compound; symmetry; system; functional; remark; result
Zr8Co2Ru; C2/m; Ru-99 Moessbauer spectrometry; r²SCAN; -; "isomer shift against Ru metal (Ru) 0.22 mm/s; quadrupole coupling (Ru) -0.24 mm/s; field gradient Vzz (Ru) -3.14 ×10²¹ V/m²; field gradient's asymmetry (Ru) 0.38"
MnZr3N5; C2/m; -; r²SCAN; -; energy of formation -1.50 eV/atom
Sr2Sn3O8; C2/m; conduction electrons; r²SCAN+SOC; -; "Seebeck coefficient at 900 K (doping 1e+18 per cm³) -510 μV/K; Seebeck coefficient at 900 K (doping 1e+19 per cm³) -314 μV/K; Seebeck coefficient at 900 K (doping 1e+20 per cm³) -137 μV/K"
FeIr2; C2/m; -; r²SCAN; -; "shear modulus 133 GPa; Young's modulus 343 GPa; Poisson ratio 0.29; density 17.9 g/cm³; hydrostatic bulk modulus 279 GPa; universal anisotropy index 0.12"
Sr3Au2; P4/mbm; -; r²SCAN; -; "absorption of a small sphere in water (400 to 700 nm) 49 μm²/μm³; absorption of a small sphere in water (700 to 1350 nm) 5.5 μm²/μm³"
Pt4Ni3Sn; I4/mmm; AFM, alternating (100) planes; optPBE-vdW; doubtful: it includes the strain energy of another functional's geometry; energy relative to the ferromagnetic start 14.78 meV per Ni atom
SnReF6; Fm-3m; -; r²SCAN; -; mean electron mass 14.00 m_e
CaPd5Si; P4/mmm; -; r²SCAN; -; "plasma frequency 4.13 eV; rms Fermi velocity 7.09 ×10⁵ m/s; resistivity times mean free path 20.8 ×10⁻¹⁶ Ω m²; lowest plasma frequency 4.02 eV; highest plasma frequency 4.33 eV; resistivity times mean free path along best axis 17.8 ×10⁻¹⁶ Ω m²"